Calculations on AuPd₂Sn₂ (#51) with PET-OMat-S (machine-learned potential) yield a unit cell volume (10 atoms) of 196.2 Å³.

With MACE-MPA-0 (machine-learned potential), we obtain for Cd₃Ga₃Sb₃Se₂S (#8) a unit cell volume (24 atoms) of 701.2 Å³.

Calculations on B20 RuGe (P213) with r²SCAN yield a unit cell volume (Z = 4) of 114.6 Å³ and a volume per atom of 14.32 Å³.

With r2SCAN+rVV10, we obtain for SrAl₂Se₄ (#40) a unit cell volume of 745.1 Å³ and a number of formula units Z of 4.

With HSE, we obtain for Ga₂Al₃Sb₅ (#8) a conventional cell volume of 583.9 Å³ and a number of formula units Z of 2.

Calculations on Ba₂MgF₆ (#139) with SevenNet-0 (machine-learned potential) yield a unit cell volume of 279.3 Å³ and a number of formula units Z of 2.

With GGA-PBE, we obtain for zinc-blende indium phosphide a unit-cell volume of 211.6 Å³ and a number of formula units Z of 4.

With PBE+D3(BJ), we obtain for SnVS₄ (#187) a conventional cell volume of 113.4 Å³ and a number of formula units Z of 1.

With RPBE, we obtain for K₆CSe (#12) (remark: doubtful: it relaxed to a cell whose proportions differ from the given one's by over 8%) a cell volume of 724.4 Å³ and a number of formula units Z of 2.

Calculations on Li₂SnWO₆ (#83) with GGA-PBEsol yield a conventional cell volume of 112.4 Å³ and a number of atoms in the cell of 10.

Calculations on Pt (R-3m) with GGA-PBEsol yield a unit cell volume (hexagonal axes) of 135.9 Å³ and a number of atoms in the cell of 9.

Calculations on CsTi3Sb3 (C2/m) with r2SCAN+rVV10 yield a unit-cell volume of 742.0 Å³ and a number of formula units Z of 4.

With GGA-PBE, we obtain for GaScAl₂O₆ (#146) a unit cell volume (hexagonal axes) of 296.1 Å³ and a number of atoms in the cell of 30.

With r²SCAN, we obtain for TiTa4Nb5 (P4/mmm) a volume of the conventional unit cell of 179.7 Å³ and a number of atoms in the cell of 10.

With DFT-LDA, we obtain for Sn₄AsI₂Br₃ (#12) a cell volume V (20 atoms) of 645.8 Å³.

With GGA-PBEsol, we obtain for Cu₆InSn (#225) a unit cell volume (Z = 4) of 438.0 Å³.

With r²SCAN, we obtain for AgCuHgSiS₄ (#7) a volume of the conventional unit cell (16 atoms) of 331.2 Å³ and a volume per atom of 20.70 Å³.

Calculations on manganese diselenide (MnSe₂) (#164) with DFT-LDA yield a cell volume V (3 atoms) of 53.51 Å³.

With rVV10, we obtain for Na₂ScO₆Cl (#148) a cell volume (hexagonal axes, Z = 3) of 314.8 Å³.

Calculations on orthorhombic cesium perchlorate with r²SCAN yield a cell volume (24 atoms) of 464.9 Å³.

With r2SCAN+rVV10, we obtain for ScGeS3 (P-31m) a conventional cell volume of 219.9 Å³ and a number of formula units Z of 2.

Calculations on FePt2Ni (P4/mmm) with PET-OMat-S (machine-learned potential) yield a cell volume of 52.79 Å³ and a number of atoms in the cell of 4.

Calculations on Y₂AsTe (#166) with PET-OMat-S (machine-learned potential) yield a conventional cell volume (hexagonal axes, 12 atoms) of 324.3 Å³.

With PET-OMAD-S+D3(BJ) (machine-learned potential), we obtain for antimony triiodide (SbI₃) (#162) a cell volume of 290.1 Å³ and a number of formula units Z of 2.